Calculated properties

Q: What does r²SCAN give for Sc2Zr3Ru2 (C2/m)?
A: The ⟨ε2^inter⟩ (800–2500 nm) is 42.

Q: What does r²SCAN give for ZrRhGe2 (Pbam)?
A: The ⟨ε2^inter⟩ (800–2500 nm) is 34.

Q: What does r²SCAN give for ordered ScSb0.75P0.25 (Cmmm)?
A: The ⟨ε2^inter⟩ (800–2500 nm) is 12.

Task: estimate the r2SCAN+rVV10 result for Sn3Se4 (C2/m).
Answer: ⟨ε2^inter⟩ (800–2500 nm) 13

Q: What does r²SCAN give for RhIr2Pt2 (C2/m)?
A: The ⟨ε2^inter⟩ (800–2500 nm) is 95.

Task: estimate the r²SCAN result for Mg3Pd12Sn (P4/mmm).
Answer: ⟨ε2^inter⟩ (800–2500 nm) 47

Task: estimate the r²SCAN result for SrMn2Pt3 (P6/mmm).
Answer: ⟨ε2^inter⟩ (800–2500 nm) 37

Q: What does r²SCAN give for MgIrSn (P4/nmm)?
A: The ⟨ε2^inter⟩ (800–2500 nm) is 10.

Q: What does r²SCAN give for Ca2AuZn4Si3 (P-4m2)?
A: The ⟨ε2^inter⟩ (800–2500 nm) is 17.

Task: estimate the r²SCAN result for La2CF (R-3m).
Answer: ⟨ε2^inter⟩ (800–2500 nm) 4.4

Q: What does r²SCAN give for Au5Zn2 (Ibam)?
A: The ⟨ε2^inter⟩ (800–2500 nm) is 53.

Q: What does r2SCAN+rVV10 give for Nb2PdSe2S4 (C2/m)?
A: The ⟨ε2^inter⟩ (800–2500 nm) is 7.0.

Task: estimate the r²SCAN result for La3PdGa10 (Pmmm).
Answer: ⟨ε2^inter⟩ (800–2500 nm) 35

Task: estimate the r²SCAN result for ZrMnRu2 (P4/mmm).
Answer: ⟨ε2^inter⟩ (800–2500 nm) 34

Task: estimate the r²SCAN result for Sr6PtAu5 (Cmmm).
Answer: ⟨ε2^inter⟩ (800–2500 nm) 4.0

Task: estimate the r2SCAN+rVV10 result for La2Ni2Te (P-6m2).
Answer: ⟨ε2^inter⟩ (800–2500 nm) 17